DFT results

| Compound | Method | Remark | ε(0) |
|---|---|---|---|
| amorphous Si79Al11Ba10 oxide | r2SCAN | a learned potential made the glass | 5.279 |
| glassy Zn0.78Sn0.22Ox | r2SCAN | a learned potential made the glass | 13.716 |